First-principles data

| crystal | space group | functional | result |
|---|---|---|---|
| MgSn$_{2}$ZnO$_{4}$ | Pmmm, #47 | MACE-MPA-0 (machine-learned potential) | cell volume 109.8 Å³; number of formula units Z 1 |
| LiWO$_{3}$(OH)·H$_{2}$O | P1, #1 | r2SCAN+rVV10 | cell volume 188.4 Å³; number of atoms in the cell 20 |
| CaMn$_{2}$O$_{5}$ | Pmmn, #59 | r²SCAN | cell volume 165.0 Å³; number of atoms in the cell 16 |
| PbHfCO | P3m1, #156 | rev-vdW-DF2 | cell volume 74.21 Å³; number of formula units Z 1; volume per atom 18.55 Å³ |
| Ta$_{4}$Nb$_{4}$As$_{3}$P$_{5}$ | Pm, #6 | PET-MAD-S 1.6 (machine-learned potential) | cell volume 263.2 Å³; number of formula units Z 1 |
| UNBr | P4/nmm, #129 | HSE06+D3(BJ) | cell volume 119.0 Å³; number of atoms in the cell 6 |
| VWPt2 | Cmmm | r²SCAN | cell volume (Z = 2) 117.4 Å³; volume per atom 14.68 Å³ |
| CdAlSbSe | R3m | HSE06 | cell volume (hexagonal axes, 12 atoms) 348.4 Å³; volume per atom 29.04 Å³ |
| Li$_{2}$ZrAs$_{2}$ | P-3m1, #164 | r²SCAN | cell volume (Z = 1) 93.25 Å³ |
| PtAu$_{5}$Ag$_{4}$ | P4/mmm, #123 | PBEsol | cell volume (10 atoms) 166.0 Å³; volume per atom 16.60 Å³ |
| Sr$_{3}$Ga$_{2}$O$_{6}$ | I4/mmm, #139 | HSE06 | cell volume (Z = 2) 300.3 Å³; volume per atom 13.65 Å³ |
| Ni$_{6}$CuAgIn$_{4}$ | I4/mmm, #139 | PBEsol | cell volume 335.3 Å³; number of atoms in the cell 24 |